| Crystal | Symmetry | Case | Functional | Remark | Result |
|---|---|---|---|---|---|
| erlichmanite (osmium(IV) sulfide) | - | on the r2SCAN structure | G₀W₀@HSE06 | - | calculated least direct gap 1.11 eV |
| RbAuUTeSe2 | Cmcm | - | r²SCAN+rVV10 | - | largest spin moment within a sphere 2.07 μB |
| CuHf₃Mg₂ | P4/mmm | - | r²SCAN+SOC | - | density of states within about 0.2 eV of the Fermi level 1.006 states/eV per atom |
| Y3CuGeS7 | P63 | Ge on Y's site, in the growth that favours it most | r²SCAN with HSE06 band edges | - | formation energy with Fermi level at valence band top (charge 0) 1.69 eV; formation energy with Fermi level at valence band top (charge -1) 2.32 eV |
| Be₂IrTi | Fm3̄m | - | r²SCAN | - | formation energy -0.60 eV per atom |
| C₃₀H₃₀Gd₂N₂O₁₆ | P1̄ | - | r²SCAN+rVV10 | - | bulk over shear modulus 2.53; longitudinal sound speed 4.18 km/s; transverse sound speed 2.13 km/s; mean sound speed 2.39 km/s; Debye temperature 331 K; minimum lattice thermal conductivity 1.0 W/(m K) |
| InZn₄Ba₅ | P4/mmm | - | r²SCAN | - | nearest neighbours (Ba–Zn) 3.53 Å; nearest neighbours (Ba–In) 3.65 Å |
| CoBaP | P4/nmm | - | r²SCAN + SOC | - | orbital moments (spins along a, Co) 0.008 μB |
| BaBiO₄B | C2/m | - | r²SCAN | - | static dielectric constant 16.7 |
| Ti3NbZn2 | Cmmm | - | r²SCAN | - | states at the Fermi level per eV per atom of its element (Ti 3d) 1.25; states at the Fermi level per eV per atom of its element (Nb 4d) 0.86; states at the Fermi level per eV per atom of its element (Zn 3d) 0.023 |
| CuTaTi | P4/nmm | on the lattice of TiWCu | SCAN | - | density of states within about 0.2 eV of the Fermi level 0.839 states/eV per atom |
| PdTlRbBr₄ | Pmmm | - | r²SCAN+rVV10 shifted to the HSE06 gap | - | calculated onset above band gap 1.09 eV; onset of direct absorption at 10 per μm 3.57 eV; direct absorption at 589 nm 0.00 per μm; efficiency of an ideal solar cell 0.5 μm thick by direct absorption 3.4 % |
| MoFeF₅ | C2/c | - | r²SCAN+U | - | formation energy -2.62 eV per atom |
| antimony thiophosphate (SbPS₄) | P1̄ | magnesium on the antimony site, site 2i at 0.14 0.98 0.34 | r²SCAN+rVV10 with HSE06 band edges | further charges may be stable | transition level above valence band (+1/-1) 0.55 eV; transition level below conduction band (+1/-1) 2.20 eV |
| K3US4 | P2/c | - | r²SCAN+rVV10 | - | nearest neighbours (U–S) 2.55 Å; nearest neighbours (K–S) 3.04 Å |
| TcTl₂I₂Br₄ | C2/m | - | r²SCAN+rVV10 | - | energy above hull 0.0 meV/atom; cohesive energy 2.95 eV/atom; density 6.22 g/cm³; formation energy with spin-orbit coupling -0.658 eV/atom |
| AuRhCa₂ | P4/mmm | - | r²SCAN | - | volume 21.5 Å³ per atom |
| beta-potassium tetrahydridoborate | - | - | r²SCAN | - | nearest neighbours (B–H) 1.22 Å; nearest neighbours (K–H) 2.76 Å |
| C₁₇H₁₁ClO₂ | P2₁ | - | HSE | - | calculated least direct gap 3.18 eV; calculated band gap with spin-orbit coupling 3.11 eV |
| LaYScZn | P4mm | - | r²SCAN | - | shear modulus 34.2 GPa; Young's modulus 82.1 GPa; Poisson ratio 0.20; density 5.27 g/cm³; hydrostatic bulk modulus 45.8 GPa; universal anisotropy index 0.28 |
| BiTeSe | C2/m | conduction electrons | r²SCAN + SOC | The undoped crystal's own electrons and holes change the coefficient by 10 μV/K or more up to 10¹⁹ per cm³ at 300 K, up to 10²⁰ at 600 K and up to 10²⁰ at 900 K, and the second set's often at heavier doping and lower temperature too. Those values, of which some even have their sign reversed, hang on the gap, and on giving electrons and holes the same relaxation time. r2SCAN usually makes a gap too narrow. HSE06 gives these bands a gap of 0.04 eV | highest power factor over relaxation time (300 K) 16 ×10¹⁰ W/(m K² s); highest power factor over relaxation time (600 K) 34 ×10¹⁰ W/(m K² s); highest power factor over relaxation time (900 K) 42 ×10¹⁰ W/(m K² s) |
| CeK₂Si₆O₁₅ | C2/c | - | r²SCAN | - | electrons per atom (filled shells, K 3p) 6.0; band centre from the valence band top (filled shells, K 3p) -10.86 eV; electrons per atom (filled shells, Ce 5d) 1.4; band centre from the valence band top (filled shells, Ce 5d) -2.46 eV; electrons per atom (filled shells, Ce 4f) 0.8; band centre from the valence band top (filled shells, Ce 4f) -0.93 eV |
| NbMnO₃F | P2₁/m | - | r²SCAN+U and HSE06 | - | highest polar longitudinal frequency 997 cm-1 |
| Pd₃ScBa₂As₄ | P4̄m2 | - | r²SCAN | - | nearest neighbours (Pd–As) 2.54 Å; nearest neighbours (Sc–As) 2.70 Å; nearest neighbours (Ba–As) 3.40 Å |